Calculated properties

Task: estimate the DFT (PBEsol) result for cubic MgRhPdGa [#216].
Answer: conventional cell volume (Z = 4) 226.5 Å³